{"compound": "Na2PtSe2", "space_group": "Cmc21", "system": "interstitial Se, in the growth that favours it most", "method": "r²SCAN with HSE06 band edges", "remark": "further charges may be stable", "E_f(q = 0, EF = E_VBM) [eV]": 1.17, "E_f(q = -2, EF = E_VBM) [eV]": 5.66}
{"compound": "monoclinic Fr2ZrW3O12", "space_group": "C2, monoclinic", "system": "zirconium vacancy (VZr), in the growth that favours it most", "method": "r²SCAN with HSE06 band edges", "E_f(q = +3, EF = E_VBM) [eV]": 0.48, "E_f(q = +2, EF = E_VBM) [eV]": 2.39, "E_f(q = +1, EF = E_VBM) [eV]": 4.22, "E_f(q = 0, EF = E_VBM) [eV]": 6.18, "E_f(q = -1, EF = E_VBM) [eV]": 8.17, "E_f(q = -4, EF = E_VBM) [eV]": 14.31}
{"compound": "tetragonal KNa2O(OH)", "space_group": "I4mm, tetragonal", "system": "oxygen self-interstitial (O_i), in the growth that favours it most", "method": "r²SCAN with HSE06 band edges", "remark": "further charges may be stable", "E_f(q = 0, EF = E_VBM) [eV]": 0.90, "E_f(q = -2, EF = E_VBM) [eV]": 6.20}
{"compound": "Ba3Sn2O7", "space_group": "I4/mmm", "system": "interstitial Sn, in the growth that favours it most", "method": "r²SCAN with HSE06 band edges", "remark": "further charges may be stable", "E_f(q = 0, EF = E_VBM) [eV]": 7.48}
{"compound": "alpha-NaFeO2-type SrHfN2", "space_group": "R-3m, rhombohedral", "system": "nitrogen self-interstitial (N_i), in the growth that favours it most", "method": "r²SCAN with HSE06 band edges", "remark": "further charges may be stable", "E_f(q = +3, EF = E_VBM) [eV]": 2.45, "E_f(q = +1, EF = E_VBM) [eV]": 2.89, "E_f(q = 0, EF = E_VBM) [eV]": 3.81, "E_f(q = -1, EF = E_VBM) [eV]": 4.66}
{"compound": "tetragonal lanthanum silver oxysulfide (LaAgOS)", "space_group": "P4/nmm, tetragonal", "system": "magnesium-on-lanthanum substitution (MgLa), in the growth that favours it most", "method": "r²SCAN with HSE06 band edges", "remark": "The perfect crystal gains by a distortion that a defect or a carrier set off in another calculation, so it is probably unstable at 0 K, and these numbers are for the undistorted form", "E_f(q = 0, EF = E_VBM) [eV]": 2.20, "E_f(q = -1, EF = E_VBM) [eV]": 2.22}
{"compound": "triclinic NdMoO4Br", "space_group": "P-1, triclinic", "system": "fluorine-on-oxygen substitution (FO), site 2i at 0.19 0.43 0.7, in the growth that favours it most", "method": "r²SCAN with HSE06 band edges", "remark": "further charges may be stable", "E_f(q = +1, EF = E_VBM) [eV]": -0.52, "E_f(q = 0, EF = E_VBM) [eV]": 1.56}
{"compound": "tetragonal Mg2CdZnSe4", "space_group": "I-42m, tetragonal", "system": "zinc vacancy (VZn), in the growth that favours it most", "method": "r²SCAN+rVV10 with HSE06 band edges", "remark": "further charges may be stable", "E_f(q = +3, EF = E_VBM) [eV]": 1.67, "E_f(q = +2, EF = E_VBM) [eV]": 1.45, "E_f(q = 0, EF = E_VBM) [eV]": 2.61, "E_f(q = -1, EF = E_VBM) [eV]": 3.13, "E_f(q = -2, EF = E_VBM) [eV]": 4.69}
{"compound": "CaInF5", "space_group": "C2/c", "system": "In on Ca's site, in the growth that favours it most", "method": "r²SCAN with HSE06 band edges", "E_f(q = +1, EF = E_VBM) [eV]": -4.99, "E_f(q = 0, EF = E_VBM) [eV]": 0.94, "E_f(q = -1, EF = E_VBM) [eV]": 6.47}
{"compound": "orthorhombic CuHg2InS4", "space_group": "Pmn21, orthorhombic", "system": "indium vacancy (VIn), in the growth that favours it most", "method": "r²SCAN with HSE06 band edges", "E_f(q = +1, EF = E_VBM) [eV]": 2.11, "E_f(q = -1, EF = E_VBM) [eV]": 2.77, "E_f(q = -3, EF = E_VBM) [eV]": 3.98}
{"compound": "CuZnGaSe3", "space_group": "Cm", "system": "Se vacancy, site 2a at 0.5 0 0.76, in the growth that favours it most", "method": "r²SCAN with HSE06 band edges", "remark": "further charges may be stable", "E_f(q = +2, EF = E_VBM) [eV]": 1.78, "E_f(q = 0, EF = E_VBM) [eV]": 2.12}
{"compound": "Cu6Zn3Sn3Se4S8", "space_group": "Cm", "system": "N on S's site, site 2a at 0.03 0 0.08, in the growth that favours it most", "method": "r²SCAN with HSE06 band edges", "E_f(q = 0, EF = E_VBM) [eV]": 3.08, "E_f(q = -1, EF = E_VBM) [eV]": 3.13}